DFT results

Fm-3m LuS(100) on Pnma CaTiO3(010) by r2SCAN+rVV10 (remark: this method failed a lab check: work of separation) → W_sep 2.77 J m-2
film of Ir(001) on Si-terminated X1 oxyorthosilicate-structured La2SiO5(010) by r2SCAN+rVV10 (remark: this method failed a lab check: a work of adhesion's change between two substrates) → W_sep 1.16 J m-2, metal–substrate work of adhesion Wa (not exceeding 2σ_metal) 1.16 J m-2, contact angle 132 degrees
TiTe2(0001) on a KCl(100) substrate by r2SCAN+rVV10 (remark: this method failed a lab check: work of separation) → W_sep 0.227 J m-2
LaAsTe(001) on a MgTiO3(0001) substrate by r2SCAN+rVV10 → W_sep 1.02 J m-2, shortest nearest-neighbor distance across the interface 2.58 Å, interfacial dipole shift 1.30 eV
Pm-3m Ni3Si(110) on Pnma LaInO3(001) by r2SCAN+rVV10 (remark: this method failed a lab check: work of separation) → W_sep 2.43 J m-2
I41/amd Sn(110) on P4/nmm Bi2OS2(001) by r2SCAN+rVV10 (remark: this method failed a lab check: work of separation) → W_sep 0.42 J m-2
Pd2B(010) on an YScO3(001) substrate by r2SCAN+rVV10 (remark: this method failed a lab check: work of separation) → W_sep 1.46 J m-2
I4/mcm Zr2Ni(110) on F-43m InSb(111)A by r2SCAN+rVV10 (remark: this method failed a lab check: work of separation) → W_sep 2.55 J m-2